DFT results

Formula & Space group & Method & Result \\
\hline
TlMn$_2$SbCl$_8$ & C2/m & r2SCAN+U+rVV10 & field gradient Vzz (Tl) -13.3 ×10²¹ V/m²; field gradient's asymmetry (Tl) 0.70; field gradient Vzz (Mn) 3.81 ×10²¹ V/m²; field gradient's asymmetry (Mn) 0.49; quadrupole coupling size (Mn) 30.4 MHz; highest NQR line (Mn) 8.73 MHz \\
Ba4OBr6 & P63mc & r2SCAN+rVV10 & field gradient Vzz (O) 0.66 ×10²¹ V/m²; field gradient's asymmetry (O) 0.00; quadrupole coupling size (O) 0.408 MHz; highest NQR line (O) 0.123 MHz \\
BiAlBr$_6$ & P-1 & r2SCAN+rVV10 & field gradient Vzz (Bi) -44.8 ×10²¹ V/m²; field gradient's asymmetry (Bi) 0.24; quadrupole coupling size (Bi) 457 MHz; highest NQR line (Bi) 75.9 MHz; field gradient Vzz (Al) -0.93 ×10²¹ V/m²; field gradient's asymmetry (Al) 0.28 \\
CaNi$_2$Fe(PO$_4$)$_3$ & Imma & r2SCAN+U & field gradient Vzz (Ca) 2.02 ×10²¹ V/m²; field gradient's asymmetry (Ca) 0.94; quadrupole coupling size (Ca) 2.00 MHz; highest NQR line (Ca) 0.387 MHz; field gradient Vzz (Ni) 0.39 ×10²¹ V/m²; field gradient's asymmetry (Ni) 0.73 \\
SrPd$_4$Au$_8$ & I4/mmm & r2SCAN & field gradient Vzz (Sr) 2.12 ×10²¹ V/m²; field gradient's asymmetry (Sr) 0.00; quadrupole coupling size (Sr) 15.6 MHz; highest NQR line (Sr) 2.61 MHz; field gradient Vzz (Pd) -4.86 ×10²¹ V/m²; field gradient's asymmetry (Pd) 0.60 \\
K$_4$TlNp$_3$Se$_8$ & R-3m & r2SCAN+rVV10 & field gradient Vzz (Tl) 2.70 ×10²¹ V/m²; field gradient's asymmetry (Tl) 0.00 \\
NaAgMoO$_4$ & Pnma & r2SCAN & field gradient Vzz (Na) 1.08 ×10²¹ V/m²; field gradient's asymmetry (Na) 0.58; quadrupole coupling size (Na) 2.71 MHz; highest NQR line (Na) 1.43 MHz; field gradient Vzz (Ag) 10.0 ×10²¹ V/m²; field gradient's asymmetry (Ag) 0.59 \\
Sr$_2$Ir$_3$CuSb$_4$ & P-4m2 & r2SCAN & field gradient Vzz (Sr) -1.71 ×10²¹ V/m²; field gradient's asymmetry (Sr) 0.52; quadrupole coupling size (Sr) 12.6 MHz; highest NQR line (Sr) 2.06 MHz; field gradient Vzz (Cu) 0.58 ×10²¹ V/m²; field gradient's asymmetry (Cu) 0.00 \\
BaAuS$_6$ & P-1 & r2SCAN+rVV10 & field gradient Vzz (Ba) 7.20 ×10²¹ V/m²; field gradient's asymmetry (Ba) 0.37; quadrupole coupling size (Ba) 41.1 MHz; highest NQR line (Ba) 21.0 MHz \\
K$_4$CaU$_3$O$_{12}$ & Im-3m & r2SCAN & field gradient Vzz (K) 0.36 ×10²¹ V/m²; field gradient's asymmetry (K) 0.00; quadrupole coupling size (K) 0.521 MHz; highest NQR line (K) 0.261 MHz; field gradient Vzz (Ca) 0.00 ×10²¹ V/m²; field gradient Vzz (U) 33.2 ×10²¹ V/m² \\
Na$_3$MnCr$_2$S$_6$ & C2/m & r2SCAN & field gradient Vzz (Mn) -3.66 ×10²¹ V/m²; field gradient's asymmetry (Mn) 0.21; quadrupole coupling size (Mn) 29.2 MHz; highest NQR line (Mn) 8.68 MHz; field gradient Vzz (Cr) 1.39 ×10²¹ V/m²; field gradient's asymmetry (Cr) 0.56 \\
Ca$_3$Ni$_2$V$_3$O$_{12}$ & I-42d & r2SCAN+U & field gradient Vzz (Ni) 2.56 ×10²¹ V/m²; field gradient's asymmetry (Ni) 0.25; quadrupole coupling size (Ni) 10.0 MHz; highest NQR line (Ni) 5.06 MHz \\
AgBiSCl$_2$ & Cmcm & r2SCAN & field gradient Vzz (Ag) -16.3 ×10²¹ V/m²; field gradient's asymmetry (Ag) 0.14; field gradient Vzz (Bi) 42.6 ×10²¹ V/m²; field gradient's asymmetry (Bi) 0.24; quadrupole coupling size (Bi) 435 MHz; highest NQR line (Bi) 72.2 MHz \\
TlDyCdCl$_6$ & P-31c & r2SCAN+rVV10 & field gradient Vzz (Cd) -0.22 ×10²¹ V/m²; field gradient's asymmetry (Cd) 0.00; field gradient Vzz (Cl) -5.35 ×10²¹ V/m²; field gradient's asymmetry (Cl) 0.68 \\
Cs$_2$GeCl$_6$ & Fm-3m & r2SCAN+rVV10 & field gradient Vzz (Cs) 0.00 ×10²¹ V/m²; field gradient Vzz (Ge) 0.00 ×10²¹ V/m²; field gradient Vzz (Cl) 19.9 ×10²¹ V/m²; field gradient's asymmetry (Cl) 0.00; quadrupole coupling size (Cl) 39.4 MHz; highest NQR line (Cl) 19.7 MHz \\
Mg$_2$Co$_3$CrS$_8$ & R-3m & r2SCAN & field gradient Vzz (Mg) -0.087 ×10²¹ V/m²; field gradient's asymmetry (Mg) 0.00; quadrupole coupling size (Mg) 0.420 MHz; highest NQR line (Mg) 0.126 MHz; field gradient Vzz (Co) 1.43 ×10²¹ V/m²; field gradient's asymmetry (Co) 0.86 \\